Calculated properties

At the r2SCAN meta-GGA level, Ca₂PdInO₆ (P2₁/c) shows an elastic constant (C11) of 215 GPa, an elastic constant (C12) of 125 GPa, an elastic constant (C13) of 106 GPa, an elastic constant (C22) of 248 GPa, an elastic constant (C23) of 113 GPa and an elastic constant (C33) of 239 GPa.
At the r2SCAN+U level, CaCr₂(P₂O₇)₂ (P1) shows an elastic constant (C24) of -4.8 GPa, an elastic constant (C25) of 8.3 GPa, an elastic constant (C26) of 30.9 GPa, an elastic constant (C34) of -16.8 GPa, an elastic constant (C35) of 1.7 GPa and an elastic constant (C36) of 4.3 GPa.
According to r2SCAN+U, Ni₂CoV₂O₈ (Cmce) has an elastic constant (C11) of 214 GPa, an elastic constant (C12) of 90.1 GPa, an elastic constant (C13) of 92.2 GPa, an elastic constant (C22) of 248 GPa, an elastic constant (C23) of 94.0 GPa and an elastic constant (C33) of 233 GPa.
According to r2SCAN meta-GGA, CaLa₅Y₆ (C2/m) has an elastic constant (C46) of 9.8 GPa.
At the r2SCAN meta-GGA level, LiMgPtSn (F-43m) shows an elastic constant (C11) of 126 GPa, an elastic constant (C12) of 85.1 GPa and an elastic constant (C44) of 75.6 GPa.
At the r2SCAN+rVV10 and HSE06 level, C₅H₁₁CoNO₇S (P2₁) shows an elastic constant (C46) of -0.6 GPa.
According to r2SCAN meta-GGA, BaCuCr₂O₈ (P-1) has an elastic constant (C11) of 132 GPa, an elastic constant (C12) of 33.9 GPa, an elastic constant (C13) of 41.5 GPa, an elastic constant (C22) of 85.4 GPa, an elastic constant (C23) of 32.7 GPa and an elastic constant (C33) of 61.8 GPa.
According to r2SCAN+U, Ca₅MnO₆ (C2/m) has an elastic constant (C46) of -2.2 GPa.
At the r2SCAN+U level, Mg11Mn2O13 (Immm) shows an elastic constant (C11) of 334 GPa, an elastic constant (C12) of 99.4 GPa, an elastic constant (C13) of 56.8 GPa, an elastic constant (C22) of 293 GPa, an elastic constant (C23) of 104 GPa and an elastic constant (C33) of 339 GPa.
According to r2SCAN meta-GGA, CaSi(PO4)2 (C2/m) has an elastic constant (C46) of -19.8 GPa.
According to r2SCAN meta-GGA, Mg₅Rh₄Ir (P4/mmm) has an elastic constant (C11) of 200 GPa, an elastic constant (C12) of 97.9 GPa, an elastic constant (C13) of 102 GPa, an elastic constant (C33) of 199 GPa, an elastic constant (C44) of 83.4 GPa and an elastic constant (C66) of 84.9 GPa.
According to r2SCAN meta-GGA, SrNi2 (C2/m) has an elastic constant (C44) of 19.1 GPa, an elastic constant (C55) of 31.2 GPa, an elastic constant (C66) of 28.6 GPa, an elastic constant (C15) of -11.0 GPa, an elastic constant (C25) of 11.0 GPa and an elastic constant (C35) of 17.7 GPa.
At the r2SCAN+rVV10 level, Na₄GeSe₄·14H₂O (C2) shows an elastic constant (C44) of 7.0 GPa, an elastic constant (C55) of 9.9 GPa, an elastic constant (C66) of 9.4 GPa, an elastic constant (C15) of -0.2 GPa, an elastic constant (C25) of -1.0 GPa and an elastic constant (C35) of 1.7 GPa.
According to r2SCAN meta-GGA, Zr3Ti2Cu3 (Immm) has an elastic constant (C11) of 161 GPa, an elastic constant (C12) of 104 GPa, an elastic constant (C13) of 86.3 GPa, an elastic constant (C22) of 188 GPa, an elastic constant (C23) of 80.7 GPa and an elastic constant (C33) of 179 GPa.
According to r2SCAN meta-GGA, TiVPt₂ (P4/mmm) has an elastic constant (C11) of 295 GPa, an elastic constant (C12) of 182 GPa, an elastic constant (C13) of 152 GPa, an elastic constant (C33) of 387 GPa, an elastic constant (C44) of 137 GPa and an elastic constant (C66) of 186 GPa.
At the r2SCAN+rVV10 level, (O₂)Bi₂F₆ (Cmce) shows an elastic constant (C44) of 11.4 GPa, an elastic constant (C55) of 14.2 GPa and an elastic constant (C66) of 11.6 GPa.
At the r2SCAN meta-GGA level, La2Au3Ga (Pmm2) shows an elastic constant (C11) of 81.7 GPa, an elastic constant (C12) of 55.7 GPa, an elastic constant (C13) of 57.2 GPa, an elastic constant (C22) of 155 GPa, an elastic constant (C23) of 91.9 GPa and an elastic constant (C33) of 149 GPa.
At the r2SCAN meta-GGA level, Ni₂Ge₃ (Pnma) shows an elastic constant (C11) of 224 GPa, an elastic constant (C12) of 99.1 GPa, an elastic constant (C13) of 88.1 GPa, an elastic constant (C22) of 132 GPa, an elastic constant (C23) of 91.5 GPa and an elastic constant (C33) of 229 GPa.
According to r2SCAN meta-GGA, V6CrAl (Pm-3) has an elastic constant (C11) of 290 GPa, an elastic constant (C12) of 105 GPa and an elastic constant (C44) of 70.8 GPa.
According to r2SCAN meta-GGA, Zr₃Mo (P4/mmm) (remark: elastically unstable) has an elastic constant (C11) of 189 GPa, an elastic constant (C12) of 76.7 GPa, an elastic constant (C13) of 81.3 GPa, an elastic constant (C33) of 142 GPa, an elastic constant (C44) of -9.0 GPa and an elastic constant (C66) of 23.7 GPa.
At the r2SCAN+rVV10 level, Sb4O6I (C2/m) (remark: elastically unstable) shows an elastic constant (C46) of 2.9 GPa.
According to r2SCAN meta-GGA, Zn₃ScAlO₆ (R3m) has an elastic constant (C11) of 262 GPa, an elastic constant (C12) of 136 GPa, an elastic constant (C13) of 120 GPa, an elastic constant (C33) of 298 GPa, an elastic constant (C44) of 48.5 GPa and an elastic constant (C14) of -3.6 GPa.
At the r2SCAN meta-GGA level, Sr₆Nb₂O₁₁ (P1) shows an elastic constant (C45) of 2.7 GPa, an elastic constant (C46) of -3.8 GPa and an elastic constant (C56) of -1.8 GPa.
At the r2SCAN meta-GGA level, Sc3Ni4Zn (R-3m) shows an elastic constant (C11) of 186 GPa, an elastic constant (C12) of 99.2 GPa, an elastic constant (C13) of 86.9 GPa, an elastic constant (C33) of 195 GPa, an elastic constant (C44) of 27.9 GPa and an elastic constant (C14) of -6.2 GPa.
According to r2SCAN+U+rVV10, FeSb2F8 (P-1) has an elastic constant (C24) of -8.9 GPa, an elastic constant (C25) of 2.5 GPa, an elastic constant (C26) of -18.3 GPa, an elastic constant (C34) of -19.6 GPa, an elastic constant (C35) of -15.1 GPa and an elastic constant (C36) of -9.2 GPa.
According to r2SCAN+rVV10, In₄GeSb₂Te (I-42m) has an elastic constant (C11) of 63.8 GPa, an elastic constant (C12) of 36.5 GPa, an elastic constant (C13) of 35.8 GPa, an elastic constant (C33) of 65.2 GPa, an elastic constant (C44) of 28.3 GPa and an elastic constant (C66) of 28.8 GPa.
At the r2SCAN meta-GGA level, Ti3Pd2Si3 (Cmcm) shows an elastic constant (C11) of 224 GPa, an elastic constant (C12) of 159 GPa, an elastic constant (C13) of 117 GPa, an elastic constant (C22) of 234 GPa, an elastic constant (C23) of 102 GPa and an elastic constant (C33) of 287 GPa.
At the r2SCAN meta-GGA level, Au₃In₂Sn₂ (C2/m) shows an elastic constant (C11) of 127 GPa, an elastic constant (C12) of 52.4 GPa, an elastic constant (C13) of 50.8 GPa, an elastic constant (C22) of 71.5 GPa, an elastic constant (C23) of 51.8 GPa and an elastic constant (C33) of 78.1 GPa.
According to r2SCAN meta-GGA, Y₂PtAuAl₄ (Amm2) has an elastic constant (C44) of 62.6 GPa, an elastic constant (C55) of 66.0 GPa and an elastic constant (C66) of 100 GPa.
According to r2SCAN+rVV10, AgAuF5 (C2/c) has an elastic constant (C46) of -3.5 GPa.
According to r2SCAN+rVV10, V(CN₂)F (Cmcm) has an elastic constant (C44) of 25.6 GPa, an elastic constant (C55) of 37.9 GPa and an elastic constant (C66) of 24.1 GPa.
At the r2SCAN meta-GGA level, CoIr (C2/m) shows an elastic constant (C44) of 121 GPa, an elastic constant (C55) of 153 GPa, an elastic constant (C66) of 122 GPa, an elastic constant (C15) of 36.6 GPa, an elastic constant (C25) of -7.2 GPa and an elastic constant (C35) of 14.7 GPa.